DFT results

## Fe2Pt9In in P4/mmm
r2SCAN results
asymmetry parameter of the electric field gradient at Fe: 0.00
principal EFG component Vzz at the In site: 1.87 ×10²¹ V/m²
asymmetry parameter of the electric field gradient at In: 0.00
abs(CQ) for In: 34.8 MHz
max. NQR freq. (In): 5.80 MHz

## NbOCl2Br in C2, V_O^{0} center, 30-atom supercell
rVV10 results
calculated largest gap near EF: 1.924 eV
calculated HOMO-LUMO gap: 0.000 eV

## VW3Mo2 in Cmmm
r2SCAN results
principal EFG component Vzz at the V site: -1.07 ×10²¹ V/m²
asymmetry parameter of the electric field gradient at V: 0.65
abs(CQ) for V: 1.34 MHz
max. NQR freq. (V): 0.275 MHz

## I4/mmm Ba3In2O6(001) on P4/nmm BaHBr(001)
r²SCAN+rVV10 with HSE06 band edges results
valence-band offset (film minus the substrate): 1.24 eV
conduction-band offset (film minus the substrate): -0.73 eV

## Li2MgTeSe4 in Imma
r2SCAN results
formation energy: -0.88 eV atom⁻¹

## SrSnN2O8 in C2/m
SevenNet-l3i5 (machine-learned potential) results
lowest optical phonon frequency at Γ (imaginary shown as negative): -56.19 cm⁻¹

## BaCa(HPO4)2 in P21/c
r2SCAN results
B/G: 2.02
longitudinal wave speed cL: 5.42 km s⁻¹
shear sound velocity: 2.96 km s⁻¹
average sound velocity: 3.30 km s⁻¹
ΘD: 429 K
glass limit of κ_lat: 1.2 W/m-K

## PdTe2(0001) (P-3m1)/Co2MnGa(111) (Fm-3m) junction
r²SCAN+rVV10 results
work of separation per unit area: 3.62 J/m2
shortest interatomic distance across the interface: 2.50 angstrom
work function of the film minus that of the substrate: 0.64 eV

## PtSeBr in C2/m
HLE16 results
remark: doubtful
direction-averaged hole mass mh (harmonic mean): 1.374 m_0

## Ba2CrUS6 in C2/m
r2SCAN results
mean Bader charge on barium atoms: 1.54 e
mean Bader charge on chromium atoms: 1.45 e
mean Bader charge on uranium atoms: 2.12 e
mean Bader charge on sulfur atoms: -1.11 e

## Ca3SiO5 in P6_3mc, T = 300 K
r2SCAN results
cubic anharmonic force as a percentage of the harmonic force at classical thermal displacements: 15
4ph percentage of the scattering rate of heat-carrying modes: 10
100 × κC/(κP + κC): 12

## half-Heusler NbIrGe in F-43m
r2SCAN results
max. EO coefficient rij: 1.98 pm/V
maximum electro-optic figure of merit n³r: 163 pm/V
max. EO figure of merit n³r/εr (εr parallel to the field): 5.83 pm/V
optical index n: 4.351

## CoPtF6 in P-31c
r²SCAN+U results
B/G: 2.07
longitudinal wave speed cL: 3.95 km s⁻¹
shear sound velocity: 2.14 km s⁻¹
average sound velocity: 2.39 km s⁻¹
ΘD: 311 K
glass limit of κ_lat: 0.87 W/m-K

## MnAu5Sb in P4/mmm
r2SCAN results
V/N: 19.5 Å3/atom

## P42/mnm SnO2(100) on Pna21 MgSiN2(100)
r²SCAN+rVV10 results
work of separation per unit area: 2.41 J/m2
shortest interatomic distance across the interface: 1.68 angstrom
interface dipole barrier: 1.98 eV

## Hf2AlC in R-3m
r2SCAN results
worst-axis ρ0λ: 61.1 ×10⁻¹⁶ Ω m²